Computed values

crystal, space group, theory, result
TiO, P1, r2SCAN+U, net magnetization 0.15 T
K2NaPbF8, P2/m, DFT-r2SCAN, net magnetization 0.060 T
La5Ga2Sn, I4/mcm, DFT-r2SCAN, net magnetization 0.017 T; spin polarisation at the Fermi level -19 %
CuCrHfS4, P2_1/m, DFT-r2SCAN, net magnetization 0.25 T; spin polarisation at the Fermi level 40 %